We ran DFT (r2SCAN) on Ba2LaBiO6 (R-3) and found that its optical dielectric constant is 4.45, its lattice contribution to the static dielectric constant is 22.0, its real part of the refractive index is 2.11, its birefringence is 0.034, its sub-bandgap reflectance is 0.127 and its electronic dipole polarizability is 21.8 Å³ per formula unit. When Pd6CuAg2 (C2/m) is calculated with DFT (r2SCAN), the real part of the dielectric constant at a wavelength of 633 nm is -10 and the absorptive part ε2 of the complex permittivity for 633 nm light is 19.